[r2SCAN+rVV10 with HSE06 band edges] chalcostibite CuSbS₂, copper interstitial, in the growth that favours it most: formation energy (charge +1, Fermi level at VBM) = 0.30 eV, formation energy (charge 0, Fermi level at VBM) = 1.79 eV, formation energy (charge -1, Fermi level at VBM) = 2.74 eV